Simulation summary

We ran r2SCAN+rVV10 on Ce4FeBi2 in I4/mmm and found that its optical absorption per unit volume of a small spherical particle in water between 400 and 700 nm is 10 μm²/μm³ and its optical absorption per unit volume of a small spherical particle in water between 700 and 1350 nm is 5.4 μm²/μm³. When KZn4(PO4)3 in Pccn is calculated with r²SCAN, the electron effective mass m* is 0.50 m_0. We ran HSE06 on palladium monoselenide (PdSe) in R-3m and found that its electronic density of states near the Fermi level (within about 0.2 eV) is 0.433 states/eV per atom and its mean Fermi velocity ⟨v_F⟩ is 8.030 10⁵ m/s. We ran r²SCAN on Ni2HfGe in Cmcm and found that its lightness in the CIE L*a*b* color space is 78, its CIELAB red-green coordinate a* is -1, its CIE 1976 b* coordinate is 2 and its CIELAB chroma C* is 2. When La8GeAs3Se4 in R-3m is calculated with r²SCAN, the critical temperature for superconductivity with Coulomb parameter μ* = 0.10 is 0.00 K and the critical temperature for superconductivity with Coulomb parameter μ* = 0.16 is 0.00 K. When Cu2Mn3Sn(PO4)6 in P1 is calculated with r2SCAN+U, the bulk modulus B_0 is 122 GPa. We ran HSE06 on YAc3P2N6 in P-3m1 and found that its calculated bandgap is 2.01 eV. When Ca2AgSbS4 in Fmm2 is calculated with r²SCAN, the dE_g/dP is -87.6 meV/GPa, the calculated volume deformation potential of the band gap a_V is 4.51 eV, the calculated slope of the minimum direct gap vs. ln(V/V_0) is 4.51 eV and the bulk modulus B is 51.4 GPa. When amorphous Si56Zr23B21 oxide is calculated with r2SCAN+rVV10 (remark: a learned potential made the glass), the Cahill–Pohl κ_min at room temperature is 0.93 W/mK, the Cahill-Pohl minimum thermal conductivity at high temperature is 1.0 W/mK, the compressional wave velocity is 4.97 km s⁻¹ and the transverse sound speed c_T is 2.94 km s⁻¹. We ran r2SCAN+rVV10 on the CuAl(11-2)/cubic ZrO2(110) interface (remark: this method failed a lab check: work of separation) and found that its interfacial work of separation is 1.56 J/m^2. We ran r2SCAN+U on HoCrTeO6 in P-31c and found that its electron occupation of the 5p subshell per tellurium atom is 1.2, its barycentre of the filled part of the Te 5p band referenced to the valence band edge E_v is -6.17 eV, its electron occupation of the 2p subshell per oxygen atom is 5.0 and its barycentre of the filled part of the O 2p band referenced to the valence band edge E_v is -3.26 eV. When BaMgAlSn2 in I-4m2 (+0.75% shear strain between [001] and [100]) is calculated with PET-MAD-S 1.6 (machine-learned potential), the lowest ω_opt(Γ) (< 0 if imaginary) is 47.00 1/cm. We ran r2SCAN with HSE06's shift on a-Ge9Se75S16 (at.%) (remark: a learned potential made the glass) and found that its index of refraction (n) for 1550 nm light is 2.473. When Be3Hg2ZnS6 in P3m1 (-3.6% (0001) biaxial strain) is calculated with sX-LDA, the V/N is 17.4 Å³/atom. We ran r2SCAN+rVV10 on Ca3CrN3(001) in Cmcm (10.0 Å thick film) and found that its highest spin moment of any atom is 0.761 Bohr magnetons. When GaAl3Te5 in R32 is calculated with DD-RSH-CAM with spin-orbit coupling, the calculated bandgap is 1.62 eV.